Computed values

When a substitutional Te impurity at the Ta site (TeTa) (site 2 of 2) in 6R-TaSe2 (1-in-8 replacement) is calculated with r²SCAN+D3(BJ), the unit cell dimension a is 3.535 Å, the c is 37.93 Å, the mean dopant-site bond length (CN = 6) is 2.771 Å and the change in average atomic volume is 4.202 %.

We ran r2SCAN meta-GGA on Ho2Rh3Sn5 in Cmc21 and found that its shear elastic modulus is 44.9 GPa, its elastic modulus (E) is 119 GPa, its Poisson ratio (ν) is 0.32, its density ρ is 9.83 g/cc, its bulk modulus B is 111 GPa and its universal anisotropy factor A_U is 0.15.

When CoPd4 in I4/m (ferromagnetic (101) sheets with alternating magnetization) is calculated with r2SCAN meta-GGA, the net magnetization is 0.00 μB per atom.

When BaWF7 in P21/c is calculated with r²SCAN+U, the 5p-projected electron count per Ba site in the occupied bands is 5.9, the DOS-weighted average of E − E_VBM over occupied Ba 5p states is -10.75 eV, the 5d-projected electron count per W site in the occupied bands is 2.9, the DOS-weighted average of E − E_VBM over occupied W 5d states is -5.74 eV, the 2p-projected electron count per F site in the occupied bands is 5.6 and the DOS-weighted average of E − E_VBM over occupied F 2p states is -4.66 eV.

When Ba2MgPt3Sb4 in P-4m2 is calculated with r²SCAN+rVV10, the V/N is 24.8 Å^3/atom.

When MnGaGe in P4/nmm is calculated with r2SCAN meta-GGA, the shear elastic modulus is 42.9 GPa, the elastic modulus (E) is 108 GPa, the Poisson ratio (ν) is 0.26, the density ρ is 6.75 g/cc, the bulk modulus B is 74.7 GPa and the universal anisotropy factor A_U is 0.59.

When Zn15Ga in P-6m2 is calculated with r2SCAN meta-GGA, the density ρ is 7.39 g/cc.

We ran r2SCAN meta-GGA on BaGe3 in P63/mmc and found that its V/N is 26.1 Å^3/atom.

We ran r²SCAN+U on a (12-3)-oriented surface of Ca2Ti5O9 in P-1 (remark: with the H2O split) and found that its adsorption energy E_ads of H2O on a surface metal or metalloid cation is -2.19 eV and its relative energy of adsorption ΔE_ad(CO) − ΔE_ad(H2O) at a surface metal or metalloid ion is -0.45 eV.

We ran r²SCAN+U on Ni2P2O7 in C2/c and found that its bulk modulus K is 79 GPa.

When C10H21NO7Zn in P-1 is calculated with r²SCAN+rVV10 shifted to the HSE06 gap, the long-wavelength refractive index is 1.59, the electronic dielectric constant is 2.52, the refractive index at a wavelength of 589 nm is 1.60, the long-wavelength birefringence is 0.093, the Δn at 589 nm is 0.098 and the Abbe number is 68.

When CuMnTeS in R3m is calculated with r²SCAN + SOC, the Cu orbital moment for magnetization along the b axis is 0.005 μB.

When YHfN2 in R-3m is calculated with r2SCAN meta-GGA, the shear elastic modulus is 164 GPa and the elastic modulus (E) is 396 GPa.

We ran r²SCAN+rVV10 on NaSrZn2GaSi in Fmmm and found that its density ρ is 4.02 g/cc, its energy relative to competing phases is 152 meV atom⁻¹, its E_coh is 2.57 eV atom⁻¹ and its DOS(E_F) is 0.45 per eV per atom.

We ran r2SCAN meta-GGA on Cu3SeF2 in Immm (on the lattice of Ag3SeF2) and found that its mean nearest-neighbor separation is 2.254 Å and its ⟨d_NN⟩ (Cu site, 6-fold coordination) is 2.601 Å.

When SrIrPdGaSn in P4/nmm is calculated with r2SCAN meta-GGA, the 5d-projected electron count per Ir site in the occupied bands is 8.2, the normalized first moment of the occupied Ir 5d projected density of states about E_F is -2.57 eV, the 4d-projected electron count per Pd site in the occupied bands is 9.4, the normalized first moment of the occupied Pd 4d projected density of states about E_F is -3.48 eV, the 4s-projected electron count per Ga site in the occupied bands is 1.3 and the normalized first moment of the occupied Ga 4s projected density of states about E_F is -6.34 eV.

When Ta3ZrW2 in P4/mmm is calculated with HSE06 hybrid DFT, the V/N is 18.0 Å^3/atom.

When CoNi2 in I4/mmm (ε_biax = +1% in the (001) plane) is calculated with PBEsol+DMFT, the long-time d-shell moment in the paramagnet (maximum over sites) is 1.146 μB, the largest equal-time local magnetic moment of any d shell is 1.711 μB and the quasiparticle mass enhancement factor m*/m_b is 2.555.

When B3NP2 in Imm2 (+1.5% [010] uniaxial strain) is calculated with DFT-LDA, the V/N is 9.5 Å^3/atom.

When a (110)-oriented surface of LiSn in Fd-3m is calculated with r²SCAN+rVV10 (remark: perhaps lowered by a distortion), the surface energy per unit area is 0.32 J/m^2.

When a vacant C site (VC) in C9H7NO4Zn in C2/c (8f site at (0.22, 0.28, 0.77), in equilibrium with the host's decomposition products) is calculated with r²SCAN+rVV10 with HSE06 band edges (remark: further charges may be stable), the E_f(q = +2, E_F = E_VBM) is -2.33 eV and the E_f(q = 0, E_F = E_VBM) is 0.80 eV.

We ran r²SCAN+rVV10 shifted to the HSE06 gap on C15H14INO in P21 and found that its long-wavelength refractive index is 1.90, its electronic dielectric constant is 3.59, its refractive index at a wavelength of 589 nm is 1.98, its long-wavelength birefringence is 0.332, its Δn at 589 nm is 0.404 and its Abbe number is 13.

When Sc4NS2 in Cmmm is calculated with r2SCAN meta-GGA, the hyperbolic window width is 0.00 eV and the ⟨ε_2^inter⟩ (800–2500 nm) is 25.

We ran r2SCAN meta-GGA on Fe2Ni8Pd in C2/m and found that its magnetization is 1.13 T and its DOS spin polarization at E_F is -67 %.

We ran r2SCAN meta-GGA on Pt6Zn2B in Fm-3m (remark: metallic, and in good metals electrons carry most of the heat) and found that its bulk modulus divided by modulus of rigidity is 4.07, its longitudinal acoustic velocity is 4.19 km s⁻¹, its shear-wave speed c_s is 1.80 km s⁻¹, its v_m is 2.04 km s⁻¹, its Debye temperature T_D is 250 K and its minimal lattice thermal conductivity (k_min) is 0.74 W m-1 K-1.

When C10H12O3N2 in P1 is calculated with r²SCAN+rVV10, the H–N nearest-neighbor distance is 1.02 Å, the C–H nearest-neighbor distance is 1.07 Å, the C–N nearest-neighbor distance is 1.17 Å, the d_NN(C–C) is 1.20 Å and the C–O nearest-neighbor distance is 1.21 Å.

When Hf in P63/mmc is calculated with PBEsol + SOC, the (1/ρ)(dρ/dT) at 300 K is 0.34 % per K, the volume resistivity at 77 K is 12 μΩ-cm, the ρ_wire (8 nm, 300 K, best of three axes) is 67 μΩ-cm, the current-weighted MFP at 300 K is 1.8 nm, the transport relaxation time τ_tr (Drude model, 300 K) is 4.3 fs and the κ_el at 300 K from the Wiedemann–Franz relation is 13 W m-1 K-1.

When holes in BaSmCuS3 in Cmcm is calculated with r²SCAN + SOC, the (PF/τ)_max (300 K, abs(S) ≥ 100 μV/K) is 9.3 ×10¹⁰ W/(m K² s).

When the vacancy–Ti complex (VSi–TiSi) in 4H-SiC in P63mc is calculated with HSE06 hybrid DFT (remark: Ti_Si–v_Si(-1) can rearrange into a lower defect; Ti_Si–v_Si can rearrange into a lower defect), the transition level ε(−/2−) measured from the VBM is 2.15 eV and the transition level ε(−/2−) measured down from the CBM is 0.99 eV.

When HfP2S6 in P42/m is calculated with r2SCAN meta-GGA, the elastic constant C11 is 46.8 GPa, the elastic constant C12 is 1.9 GPa, the elastic constant C13 is 14.9 GPa, the elastic constant C33 is 98.9 GPa, the elastic constant C44 is 13.9 GPa and the elastic constant C66 is 5.6 GPa.

When Y4Ni2Zn5 in P2/m is calculated with r2SCAN meta-GGA, the interband contribution to ε_2 at 3 eV is 9.1 and the interband contribution to ε_2 at 5 eV is 5.6.

We ran r²SCAN+rVV10 with HSE06 band edges on N on Te's site in CsAgHfTe3 in P21/m (site 2e at 0.53 0.25 0.87, in the growth that favours it most) and found that its E_f(q = 0, E_F = E_VBM) is 1.13 eV and its E_f(q = -1, E_F = E_VBM) is 1.16 eV.